DFT results

Task: estimate the DFT (r2SCAN) result for Ru3Pt5 (No. 123).
Answer: states at Fermi level with spin-orbit coupling 1.21 per eV per atom and cohesive energy with spin-orbit coupling 5.48 eV/atom

Q: What does DFT (r2SCAN) give for Sc5HfAl4 (P4/mmm) (remark: metallic, and in good metals electrons carry most of the heat)?
A: The bulk over shear modulus is 1.99, the longitudinal sound speed is 5.68 km/s, the transverse sound speed is 3.12 km/s, the mean sound speed is 3.47 km/s, the Debye temperature is 381 K and the minimum lattice thermal conductivity is 0.90 W/(m K).

Task: estimate the DFT (r2SCAN) result for LaEuRu4Si4 (No. 123).
Answer: magnetisation 0.46 T and spin polarisation at Fermi level 30 %

Task: estimate the r2SCAN+rVV10 with HSE06 band edges result for zinc selenide (110) grown on LaCuO2(01-12), coincidence cell 2.
Answer: valence offset (film less substrate) 0.102 eV and conduction offset (film less substrate) -1.37 eV

Task: estimate the hybrid DFT (HSE06) result for Mn2NiO8 (No. 147) (up-up-down spin configuration).
Answer: computed band gap 1.97 eV

Q: What does hybrid DFT (HSE06) give for BiAsOS2 (Ima2)?
A: The computed smallest direct gap is 1.493 eV and the hole mass (harmonic mean over directions) is 0.564 m_e.

Q: What does DFT (PBEsol) give for LaAgW2O8 (No. 82)?
A: The static permittivity is 13.0.

Q: What does hybrid DFT (HSE06) give for Rb2SrCdSb2 (No. 115)?
A: The computed band gap is 1.11 eV.

Task: estimate the DFT (r2SCAN) result for LiCaN (No. 62).
Answer: electron density of states mass 0.32 m_e, effective density of conduction states at 300 K 4.6e+18 per cm³, distance to the next conduction band 0.67 eV, hole mass 2.8 m_e, hole density of states mass 3.9 m_e and effective density of valence states at 300 K 1.9e+20 per cm³

Q: What does hybrid DFT (HSE06) give for CsZnScS3 (No. 63)?
A: The computed least direct gap is 3.24 eV and the computed band gap with spin-orbit coupling is 3.16 eV.

Task: estimate the DFT (r2SCAN) result for Sc6ZnSb2 (No. 189).
Answer: log moment slope with log volume 0.25 and hydrostatic bulk modulus 71.5 GPa

Q: What does hybrid DFT (HSE06) give for CaZrSeO6 (P312)?
A: The volume is 12.9 Å³ per atom.

Q: What does hybrid DFT (HSE06) give for CsRbZrF6 (No. 163)?
A: The computed band gap is 8.79 eV.

Task: estimate the r2SCAN+rVV10 with HSE06 band edges result for silver(111) on top of scandium niobate (010) (remark: this method failed a lab check: a barrier's change between two metals on one substrate).
Answer: electron barrier 1.07 eV and hole barrier 4.07 eV

Q: What does DFT (PBEsol) give for Ta2NbCo6Ga3 (Immm)?
A: The energy of formation is -0.37 eV per atom.

Q: What does r2SCAN+rVV10 give for CaAgSb (No. 186)?
A: The vibrational free energy (50 K) is 21 meV/atom, the vibrational free energy (100 K) is 15 meV/atom, the vibrational free energy (200 K) is -11 meV/atom, the vibrational free energy (298 K) is -49 meV/atom, the vibrational free energy (600 K) is -209 meV/atom and the vibrational free energy (1000 K) is -481 meV/atom.

Task: estimate the r2SCAN+rVV10 result for CdAlSbSe (No. 160).
Answer: energy above hull 0.0 meV/atom, cohesive energy 3.16 eV/atom, density 4.93 g/cm³ and formation energy with spin-orbit coupling -0.511 eV/atom

Task: estimate the r2SCAN + SOC result for electron transport in Ge (remark: The undoped crystal's own electrons and holes change the coefficient by 10 μV/K or more up to 10¹⁸ per cm³ at 600 K and up to 10¹⁹ at 900 K, and the second set's often at heavier doping and lower temperature too. Those values hang on the gap, and on giving electrons and holes the same relaxation time. r2SCAN usually makes a gap too narrow. HSE06 gives these bands a gap of 0.69 eV).
Answer: Seebeck coefficient at 600 K (doping 1e+18 per cm³) -332 μV/K, Seebeck coefficient at 600 K (doping 1e+19 per cm³) -303 μV/K and Seebeck coefficient at 600 K (doping 1e+20 per cm³) -136 μV/K

Q: What does r2SCAN+rVV10 give for Sr3I5Br (No. 10)?
A: The energy of formation is -1.98 eV per atom.

Task: estimate the DFT (r2SCAN) result for Y2IrB6 (No. 55).
Answer: mean Bader basin volume (Y) 12.5 Å³, mean Bader basin volume (Ir) 16.9 Å³ and mean Bader basin volume (B) 9.1 Å³

Task: estimate the r2SCAN+rVV10 result for ScOCl(0 0 1) surface (No. 59) (top layer Cl, then Sc, from the bulk band edges).
Answer: surface ionization energy 8.66 eV

Q: What does WC give for Mg2SrS3 (No. 164)?
A: The lowest optical phonon at the zone centre (negative if imaginary) is 109.4 cm⁻¹.

Q: What does r2SCAN+rVV10 with HSE06 band edges give for a vacancy on the Th sublattice in K2ThSeS2 (No. 12) (in the growth limit that most favours this defect) (remark: further charges may be stable)?
A: The formation energy with Fermi level at valence band top (charge -3) is 8.91 eV and the formation energy with Fermi level at valence band top (charge -4) is 11.19 eV.

Q: What does r2SCAN+U give for monoclinic WO2 (P21/c)?
A: The bulk modulus is 243 GPa.